DFT results

[SCAN] GaAlB2As3P (Pm) (remark: doubtful: it includes the strain energy of another functional's geometry): energy of mixing from GaAlB2P4 and GaAlB2As4 in the Pm structure = -31.42 meV/atom